DFT results

r2SCAN shifted to the HSE06 gap run on PuNb₂O₈ in #12 finished: refractive index at long wavelengths = 2.19, electronic permittivity = 4.80, refractive index at 589 nm = 2.25, birefringence at long wavelengths = 0.229, birefringence at 589 nm = 0.234, Abbe number = 25
r2SCAN+rVV10 shifted to the HSE06 gap run on CsHgSbCl₆ in #149 finished: refractive index at long wavelengths = 1.85, electronic permittivity = 3.43, refractive index at 589 nm = 1.92, birefringence at long wavelengths = 0.016, birefringence at 589 nm = 0.021, Abbe number = 19
r2SCAN shifted to the HSE06 gap run on La2FeN3 in C2/c finished: refractive index at long wavelengths = 3.12, electronic permittivity = 9.74, refractive index at 589 nm = 4.02, birefringence at long wavelengths = 0.129, birefringence at 589 nm = 0.216, onset of direct absorption at 1 per μm = 1.77 eV
r2SCAN shifted to the HSE06 gap run on Ag6TeO6 in R-3 finished: refractive index at long wavelengths = 2.36, electronic permittivity = 5.57, refractive index at 589 nm = 2.59, birefringence at long wavelengths = 0.039, birefringence at 589 nm = 0.002, onset of direct absorption at 1 per μm = 2.06 eV
r2SCAN+U shifted to the HSE06 gap run on CaLaV₂O₆ in #6 finished: refractive index at long wavelengths = 2.63, electronic permittivity = 6.89, birefringence at long wavelengths = 0.663, birefringence at 589 nm = 1.031, onset of direct absorption at 1 per μm = 1.77 eV
r2SCAN+rVV10 shifted to the HSE06 gap run on OsSe₂Cl₁₂ in #43 finished: refractive index at long wavelengths = 2.26, electronic permittivity = 5.09, refractive index at 589 nm = 2.44, birefringence at long wavelengths = 0.044, birefringence at 589 nm = 0.083, onset of direct absorption at 1 per μm = 1.51 eV
r2SCAN+U shifted to the HSE06 gap run on PbNiIn₂O₆ in #146 finished: refractive index at long wavelengths = 2.20, electronic permittivity = 4.86, refractive index at 589 nm = 2.36, birefringence at long wavelengths = 0.040, birefringence at 589 nm = 0.029, onset of direct absorption at 1 per μm = 2.41 eV
r2SCAN+U shifted to the HSE06 gap run on Rb3CdNi2F9 in P-3m1 finished: refractive index at long wavelengths = 1.54, electronic permittivity = 2.38, refractive index at 589 nm = 1.55, birefringence at long wavelengths = 0.001, birefringence at 589 nm = 0.002, Abbe number = 69
r2SCAN+rVV10 shifted to the HSE06 gap run on N₂TeSe₂ in #12 finished: refractive index at long wavelengths = 3.49, electronic permittivity = 12.2, refractive index at 589 nm = 4.62, birefringence at long wavelengths = 0.799, birefringence at 589 nm = 1.713, onset of direct absorption at 1 per μm = 1.50 eV
r2SCAN+U shifted to the HSE06 gap run on Rb₂CuFeCl₆ in #225 finished: refractive index at long wavelengths = 2.40, electronic permittivity = 5.77, onset of direct absorption at 1 per μm = 1.83 eV, theoretical onset above band gap = 0.32 eV, onset of direct absorption at 10 per μm = 1.86 eV, efficiency of an ideal solar cell 0.5 μm thick by direct absorption = 20.9 %
r2SCAN shifted to the HSE06 gap run on 2H delafossite CuGaO₂ finished: refractive index at long wavelengths = 2.13, electronic permittivity = 4.55, refractive index at 589 nm = 2.21, birefringence at long wavelengths = 0.223, birefringence at 589 nm = 0.274, onset of direct absorption at 1 per μm = 4.35 eV
r2SCAN+rVV10 shifted to the HSE06 gap run on RbGeIBr₂ in #11 finished: refractive index at long wavelengths = 2.03, electronic permittivity = 4.12, refractive index at 589 nm = 2.13, birefringence at long wavelengths = 0.259, birefringence at 589 nm = 0.358, Abbe number = 13